DFT results

* Ag2CdSiS4 in I-42m, at 300 K: DFT-r2SCAN lattice thermal conductivity 0.65 W/(m K), isotopically pure lattice thermal conductivity 0.65 W/(m K), lattice thermal conductivity in 100 nm grains 0.55 W/(m K), lattice thermal diffusivity 0.39 mm²/s, isochoric heat capacity 1.67 MJ/(m³ K), heat capacity weighted anharmonic linewidth percent of frequency 6.2
* TlAg2IrCl6 in R-3: r2SCAN+rVV10 nearest neighbours (Ir–Cl) 2.35 Å, nearest neighbours (Ag–Cl) 2.72 Å, nearest neighbours (Tl–Cl) 3.18 Å